First-principles data

DFT (r2SCAN) predicts that Si2Ge3C (space group Cm) has a volume of the unit cell of 209.1 Å³ and a number of formula units Z of 2. DFT (r2SCAN) gives Sr2Pd3Zn (space group P6_3/mmc) a volume of the unit cell (12 atoms) of 245.4 Å³. PET-MAD-S 1.6 (machine-learned potential) predicts that K2Li4Ac2BiSb3 (space group Cm) has a volume of the unit cell (Z = 2) of 739.6 Å³. r²SCAN+rVV10 gives Na2PmPuTe4 (space group P2/m) a volume of the unit cell of 259.6 Å³ and a number of formula units Z of 1. DFT (r2SCAN) gives manganotapiolite (MnTa2O6) a volume of the unit cell of 211.5 Å³ and a number of atoms in the cell of 18. hybrid DFT (HSE06) predicts that CuNi3O7 (space group Cm) has a volume of the unit cell of 287.3 Å³ and a number of formula units Z of 2. DFT (PBE) predicts that CSi3 (space group R3m) has a volume of the unit cell (hexagonal axes) of 178.3 Å³ and a number of formula units Z of 3. DFT (r2SCAN) predicts that MoIr2Zn (space group P4/mmm) has a volume of the unit cell (Z = 1) of 56.84 Å³ and a volume per atom of 14.21 Å³. DFT (PBEsol) predicts that ordered In0.2Ga0.8Sb (space group I-4m2) has a volume of the unit cell (20 atoms) of 594.1 Å³. MS-PBEl gives Hg4S3Se (space group I4/mmm) a volume of the unit cell of 350.7 Å³ and a number of formula units Z of 2. hybrid DFT (HSE06) predicts that Zn3As2 (space group Aea2) has a volume of the unit cell (Z = 8) of 827.6 Å³. DFT (r2SCAN) predicts that SrCa3Mg4 (space group P4/mmm) has a volume of the unit cell of 262.0 Å³ and a number of formula units Z of 1. PW91 predicts that tetragonal perovskite PbTiO3 (remark: doubtful: it relaxed to a cell whose proportions differ from the given one's by over 8%) has a volume of the unit cell of 69.38 Å³ and a number of formula units Z of 1. DFT (r2SCAN) gives Ho2Al2Ge3 (space group C2/m) a volume of the unit cell (Z = 4) of 584.9 Å³. DFT (PBEsol) gives MnNbSn2 (space group P2_1) a volume of the unit cell of 149.2 Å³ and a number of atoms in the cell of 8. PBEsol+SOC predicts that CuIn2AsSe2 (space group I-4m2) has a volume of the unit cell (12 atoms) of 305.1 Å³. CHGNet 0.3.0 (machine-learned potential) gives rutile TiO2 (space group P4_2/mnm) a volume of the unit cell of 64.16 Å³ and a number of atoms in the cell of 6. hybrid DFT (HSE06) predicts that ScHf2NbO8 (space group I-4m2) has a volume of the unit cell (24 atoms) of 306.8 Å³. r²SCAN+rVV10 gives ScPtBi (space group F-43m) a volume of the unit cell of 270.2 Å³ and a number of atoms in the cell of 12. r²SCAN+rVV10 predicts that LiNbI6 (space group C2/m) has a volume of the unit cell of 573.0 Å³ and a number of formula units Z of 2. DFT (r2SCAN) predicts that TlEuS2 (space group R-3m) has a volume of the unit cell (hexagonal axes) of 325.8 Å³ and a number of atoms in the cell of 12. AM05 gives KHgBiBr3Cl3 (space group P1) a volume of the unit cell of 322.6 Å³, a number of atoms in the cell of 9 and a volume per atom of 35.85 Å³. DFT (PBEsol) predicts that TiSi2O6 (space group C222) has a volume of the unit cell (18 atoms) of 282.9 Å³ and a volume per atom of 15.72 Å³. DFT (PBEsol) gives Mg5TaO6 (space group C2/m) (remark: doubtful: a missing or small moment may come from starting with too little spin, or none) a volume of the unit cell (Z = 2) of 236.0 Å³. r²SCAN+U predicts that CoMn4Cr3F20 (space group P-1) has a volume of the unit cell (Z = 1) of 360.4 Å³ and a volume per atom of 12.87 Å³. DFT (PBE) gives antifluorite Li2Se a volume of the unit cell (12 atoms) of 217.5 Å³ and a volume per atom of 18.13 Å³. vdW-DF-cx gives Co4SiGe3 (space group R3) a volume of the unit cell (hexagonal axes) of 283.9 Å³ and a number of formula units Z of 3. DFT (r2SCAN) predicts that BaLa5Zn6 (space group Cmmm) has a volume of the unit cell of 657.1 Å³ and a number of formula units Z of 2. r²SCAN+U+rVV10 gives FeSnSe2O6 (space group P1) a volume of the unit cell (Z = 8) of 1118 Å³ and a volume per atom of 13.97 Å³. r²SCAN+rVV10 gives Sr2CdP2 (space group Cmc2_1) a volume of the unit cell of 534.2 Å³, a number of atoms in the cell of 20 and a volume per atom of 26.71 Å³. DFT (r2SCAN) predicts that Pb2YSbO6 (space group C2/c) has a volume of the unit cell (Z = 4) of 579.6 Å³. DFT (r2SCAN) predicts that Zn3Ge3N4 (space group P-3m1) has a volume of the unit cell (20 atoms) of 260.0 Å³.